Calculated properties

With r²SCAN, we obtain for rhombohedral O6 Y3 Zr1 (No. 148) a conventional cell volume (hexagonal axes) of 869.4 Å³, a number of atoms in the cell of 60 and a volume per atom of 14.49 Å³.

Calculations on CuPt-ordered Ga2PAs with r²SCAN yield a unit cell volume (hexagonal axes) of 257.7 Å³, a number of atoms in the cell of 12 and a volume per atom of 21.48 Å³.

Calculations on HfZr2GeO8 (P2/m) with GGA-PBEsol yield a unit cell volume of 142.0 Å³ and a number of atoms in the cell of 12.

With r²SCAN, we obtain for tetragonal Ba1 Cs1 O4 Pu1 (No. 107) a unit cell volume (14 atoms) of 273.4 Å³ and a volume per atom of 19.53 Å³.

With r²SCAN+U, we obtain for Ba4Fe4MoO4(SO4)7 (P1) a volume of the conventional unit cell (Z = 1) of 671.0 Å³.

Calculations on hexagonal trirubidium antimonide with r²SCAN yield a cell volume V (Z = 2) of 395.6 Å³.

Calculations on orthorhombic magnesium tetraboride (No. 62) with PET-OMat-S (machine-learned potential) yield a unit cell volume (Z = 4) of 179.6 Å³ and a volume per atom of 8.979 Å³.

With r²SCAN, we obtain for tetragonal strontium zirconium oxide (No. 140) a unit cell volume of 279.2 Å³, a number of atoms in the cell of 20 and a volume per atom of 13.96 Å³.

Calculations on ZnIn2SnO6 (P-6m2) with r²SCAN yield a unit cell volume of 126.8 Å³, a number of atoms in the cell of 10 and a volume per atom of 12.68 Å³.

With r²SCAN, we obtain for BaTbNpO6 (P-31c) a cell volume (Z = 2) of 320.2 Å³ and a volume per atom of 17.79 Å³.

Calculations on cubic Ga1 N4 Y3 (No. 215) with r²SCAN yield a cell volume of 131.0 Å³ and a number of atoms in the cell of 8.

Calculations on tetragonal Al2 Cr3 Ge4 (No. 139) with r²SCAN yield a unit-cell volume (18 atoms) of 299.2 Å³.

Calculations on orthorhombic C3 Hf1 Ta2 (No. 71) with PET-OMAD-S (machine-learned potential) yield a unit cell volume of 135.6 Å³ and a number of formula units Z of 2.

With GGA-PBE, we obtain for SnBiSbTe4 (I-4m2) a unit cell volume of 488.9 Å³ and a number of atoms in the cell of 14.

Calculations on rhombohedral Cr1 Ga1 Ta3 V3 (No. 146) with GGA-PBEsol yield a cell volume (hexagonal axes) of 353.2 Å³ and a number of atoms in the cell of 24.

Calculations on hexagonal In3 Mg3 Rh1 (No. 194) with r²SCAN yield a unit-cell volume of 290.4 Å³ and a number of atoms in the cell of 14.

Calculations on Mo6NiS8 (R-3) with GGA-PBEsol yield a volume of the unit cell (hexagonal axes, 45 atoms) of 764.4 Å³.

Calculations on hexagonal Al3 Cu2 Ni1 Y3 (No. 189) with GGA-PBEsol yield a volume of the conventional unit cell of 164.6 Å³ and a number of atoms in the cell of 9.

With HSE06, we obtain for Pd9AgAu2 (P-3m1) a unit-cell volume of 186.5 Å³ and a number of formula units Z of 1.

With r²SCAN, we obtain for Mn2CuAl (P4/mmm) a unit cell volume of 54.80 Å³ and a number of atoms in the cell of 4.

Calculations on tetragonal In1 Pt1 Zn2 (No. 119) with mBEEF yield a cell volume of 126.0 Å³, a number of atoms in the cell of 8 and a volume per atom of 15.76 Å³.

With r²SCAN, we obtain for triclinic Ag14 Au1 Mn1 (No. 2) a volume of the conventional unit cell of 275.3 Å³, a number of formula units Z of 1 and a volume per atom of 17.21 Å³.

With r²SCAN, we obtain for orthorhombic Cu2 Ir3 Pt1 Zr2 (No. 65) a volume of the unit cell of 242.6 Å³, a number of formula units Z of 2 and a volume per atom of 15.16 Å³.

With GGA-PBEsol, we obtain for CaRu2GeAs (I4mm) a unit cell volume of 176.4 Å³ and a number of atoms in the cell of 10.